Simulation summary

Task: estimate the r²SCAN+rVV10 result for a-(HfO2)0.626(La2O3)0.227(TiO2)0.147 (remark: a learned potential made the glass).
Answer: minimum thermal conductivity κ_min at 300 K from the Cahill model 0.83 W/m·K, Cahill-Pohl lower limit to the thermal conductivity at high T 0.91 W/m·K, longitudinal sound speed c_L 4.70 km/s and v_T 2.38 km/s

Task: estimate the r²SCAN+rVV10 result for a-In5As32Se63 (remark: a learned potential made the glass; its conductivities tend to be high).
Answer: minimum thermal conductivity κ_min at 300 K from the Cahill model 0.26 W/m·K, Cahill-Pohl lower limit to the thermal conductivity at high T 0.26 W/m·K, longitudinal sound speed c_L 2.19 km/s and v_T 1.14 km/s

Q: What does r²SCAN+rVV10 give for amorphous In78Ga13Hf9 oxide (remark: a learned potential made the glass)?
A: The minimum thermal conductivity κ_min at 300 K from the Cahill model is 0.91 W/m·K, the Cahill-Pohl lower limit to the thermal conductivity at high T is 1.0 W/m·K, the longitudinal sound speed c_L is 5.00 km/s and the v_T is 2.53 km/s.

Q: What does r²SCAN+rVV10 give for a-Ge20Sb5Te27S48 (remark: a learned potential made the glass; its conductivities tend to be high)?
A: The minimum thermal conductivity κ_min at 300 K from the Cahill model is 0.27 W/m·K, the Cahill-Pohl lower limit to the thermal conductivity at high T is 0.28 W/m·K, the longitudinal sound speed c_L is 2.33 km/s and the v_T is 1.28 km/s.